DFT results

| Crystal | Space group | Functional | Result |
|---|---|---|---|
| RhVNb6 | Pm-3, cubic | DFT (r2SCAN) | total magnetic moment 1.80 μB/formula unit |
| HgBr2 | Cmc21 | r2SCAN+rVV10 | net magnetic moment 0.00 μB/formula unit |
| V6O13 | C2/m | DFT-PBE | total spin moment per formula unit 4.00 μB |
| Zr4CdIn2 | Cmmm | DFT (r2SCAN) | magnetic moment 0.00 μB/formula unit |